When LaPb2 [I41/amd] is calculated with DFT (LDA), the unit cell volume (Z = 4) is 373.7 Å³ and the volume per atom is 31.14 Å³.
When MgCu2In2S5 [Cm, No. 8] is calculated with hybrid DFT (HSE06), the volume of the conventional unit cell is 436.0 Å³ and the number of atoms in the cell is 20.
We ran DFT (PBE) on Y2CoZn4Pb4 [Pmm2, No. 25] and found that its unit-cell volume is 246.5 Å³, its number of atoms in the cell is 11 and its volume per atom is 22.41 Å³.
When LiMgPtAs [F-43m] is calculated with LAK, the cell volume is 247.0 Å³ and the number of atoms in the cell is 16.
When Na6PbO5 [I4mm] is calculated with MACE-MPA-0 (machine-learned potential), the unit cell volume is 344.1 Å³, the number of atoms in the cell is 24 and the volume per atom is 14.34 Å³.
We ran DFT (PBEsol) on thallium tetrafluoroaluminate [P4/mmm, No. 123] and found that its cell volume V (Z = 1) is 84.01 Å³.
When LaTiMnB2 [F222, No. 22] is calculated with DFT (PBEsol), the unit-cell volume is 294.7 Å³ and the number of atoms in the cell is 20.
We ran hybrid DFT (HSE06) on K2BiNbO6 [Fm-3m, No. 225] and found that its unit-cell volume (40 atoms) is 534.4 Å³.
When MnGeO4 [P21/c, No. 14] is calculated with DFT (r2SCAN), the unit cell volume (12 atoms) is 111.4 Å³.
We ran hybrid DFT (HSE06) on NiAs-type scandium monotelluride [P63/mmc, No. 194] and found that its unit cell volume is 101.2 Å³ and its number of atoms in the cell is 4.
When LuCu2As2 [P-3m1, No. 164] is calculated with DFT (r2SCAN), the unit-cell volume (Z = 1) is 90.01 Å³ and the volume per atom is 18.00 Å³.
We ran DFT (r2SCAN) on Al2CS [P-4m2, No. 115] and found that its unit cell volume (4 atoms) is 60.80 Å³.